First-principles data

We ran r2SCAN+U on Ba2LuUO6 (space group Fm-3m) and found that its highest pure quadrupole resonance frequency of oxygen is 0.247 MHz.